Simulation summary

HSE predicts that the strontium-tantalum pair (Sr_{Hf}–Ta_{Hf}) in HfO2 in Pca21 (remark: the host may rearrange around Sr_Hf–Ta_Hf(+2); the host may rearrange around Sr_Hf(+1)) has a pairing energy (Sr_{Hf}[1+] + Ta_{Hf}[1+] -> (Sr_{Hf}-Ta_{Hf})[2+], energy released on pairing) of 0.13 eV.